DFT results

Within r2SCAN+rVV10, monoclinic PdScAlTe₅ (C2/m, monoclinic) (without spin polarization) is found to have a density of 5.86 g cm⁻³, a cohesive energy of 3.79 eV atom⁻¹ and a density of states at the Fermi level of 0.108 per eV per atom. KLiTlP (R3m) was studied in CAM-B3LYP, where its volume equals 26.7 Å3/atom. monoclinic Cs₅FeO₄ (P2₁/c, monoclinic) was studied in r2SCAN+U+rVV10, where its shear modulus equals 10.9 GPa, its Young's modulus E equals 29.0 GPa, its Poisson's ratio σ equals 0.33, its density equals 5.15 g cm⁻³, its bulk modulus −V(∂P/∂V) equals 27.4 GPa and its universal anisotropy index A^U equals 0.24. Within r2SCAN+rVV10 with HSE06 band edges, a film of cubic PbS(100) on hexagonal InN(11-20) is found to have a valence band offset Ev(PbS) − Ev(InN) of 1.36 eV.